Formula; Space group; Theory; Cell volume V [Å³]; Number of atoms in the cell; Volume per atom [Å³]
triclinic Zr2IrSn; No. 2; r2SCAN meta-GGA; 494.6; 24; 20.61